Task: estimate the DFT (r2SCAN) result for perovskite BaSnO3.
Answer: unit-cell volume 71.20 Å³, number of formula units Z 1 and volume per atom 14.24 Å³

Q: What does DFT (r2SCAN) give for tetragonal CuRuSi2 (P4/mmm, No. 123)?
A: The unit-cell volume (12 atoms) is 152.2 Å³.

Task: estimate the DFT-PBE result for cubic GdB6 (Pm-3m, No. 221).
Answer: unit-cell volume (Z = 1) 69.58 Å³

Task: estimate the DFT (r2SCAN) result for Ca4NPSe (Cmcm).
Answer: unit-cell volume (Z = 4) 637.1 Å³ and volume per atom 22.75 Å³